[r²SCAN+rVV10 with HSE06 band edges] tungsten oxytetrafluoride (I4, No. 79), interstitial fluorine, in the growth that favours it most: formation energy (charge +2, Fermi level at VBM) = -0.35 eV, formation energy (charge +1, Fermi level at VBM) = 1.17 eV, formation energy (charge 0, Fermi level at VBM) = 2.83 eV, formation energy (charge -1, Fermi level at VBM) = 6.17 eV